compound & space group & system & method & result \\
\hline
Nb2Sn & Cmmm & - & SevenNet-0 (machine-learned potential) & lowest zone-centre optic mode frequency (negative when imaginary) 64.48 1/cm \\
Mo3 Nb2 Ta1 & P4mm, No. 99 & - & GGA-PBEsol & lowest zone-centre optic mode frequency (negative when imaginary) 78.81 1/cm; ab-plane electron-phonon resistivity at 300 K 4.876 μΩ-cm; phonon contribution to the c-axis resistivity at 300 K 7.274 μΩ-cm; EPC constant λ 0.270; electronic mean free path ℓ at 300 K 15.10 nm \\
Cd1 S3 Te2 Zn4 & R3m, No. 160 & at 2 GPa & HSE & lowest zone-centre optic mode frequency (negative when imaginary) 27.83 1/cm \\
In4AlP5 & I-4 & - & PET-OMat-S (machine-learned potential) & lowest zone-centre optic mode frequency (negative when imaginary) 76.24 1/cm; Tr(κ$_L$)/3 at 300 K 32.62 W/mK; basal-plane (⊥ c) lattice thermal conductivity at T = 300 K 33.24 W/mK; lattice thermal conductivity in the c direction at 300 K 31.39 W/mK; mean κ$_{lat}$ of the monoisotopic crystal at T = 300 K 32.78 W/mK \\
Li2TiN2 & P-3m1 & - & GGA-PBEsol & lowest zone-centre optic mode frequency (negative when imaginary) 137.3 1/cm \\
Br3 Cl3 Cs1 Ge1 Sc1 & P1, No. 1 & - & GGA-PBEsol & lowest zone-centre optic mode frequency (negative when imaginary) 23.90 1/cm; average electronic part of the relative permittivity 3.467; static refractive index n(0) averaged over directions 1.862 \\
Ag3 F1 O4 S1 & P$\bar{4}$3m, No. 215 & uniaxial strain ε = -3% along [110] & SevenNet-l3i5 (machine-learned potential) & lowest zone-centre optic mode frequency (negative when imaginary) 33.82 1/cm \\
C8 La1 & P6/mmm, No. 191 & - & MACE-MPA-0 (machine-learned potential) & lowest zone-centre optic mode frequency (negative when imaginary) 108.0 1/cm \\
Ni4 Zn3 & I4/mmm, No. 139 & - & r²SCAN & lowest zone-centre optic mode frequency (negative when imaginary) 71.92 1/cm \\
Hg2 Mg1 Se5 Zn2 & Imm2, No. 44 & - & HSE & lowest zone-centre optic mode frequency (negative when imaginary) 20.57 1/cm \\
Hf1 S4 Se2 Sn2 & P$\bar{3}$m1, No. 164 & - & HSE06+D3(BJ) & lowest zone-centre optic mode frequency (negative when imaginary) 24.21 1/cm \\
Ta2Si3C4Ge & I-4m2 & -1.5% biaxial strain in the (110) plane & r²SCAN & lowest zone-centre optic mode frequency (negative when imaginary) 56.91 1/cm \\
Pd7 V1 & I4/mmm, No. 139 & - & MEAM (force field) & lowest zone-centre optic mode frequency (negative when imaginary) 101.0 1/cm \\
Al1 B1 Hf1 Ti2 & P4/mmm, No. 123 & - & PET-OMat-S (machine-learned potential) & lowest zone-centre optic mode frequency (negative when imaginary) 158.2 1/cm \\
Hg1 Mg2 S4 Zn1 & P3m1, No. 156 & - & r²SCAN & lowest zone-centre optic mode frequency (negative when imaginary) 28.55 1/cm \\
C1 N2 Ti4 & I4/mmm, No. 139 & - & GGA-PBEsol & lowest zone-centre optic mode frequency (negative when imaginary) 238.7 1/cm; ab-plane electron-phonon resistivity at 300 K 31.74 μΩ-cm; phonon contribution to the c-axis resistivity at 300 K 36.82 μΩ-cm; EPC constant λ 0.553; electronic mean free path ℓ at 300 K 3.322 nm \\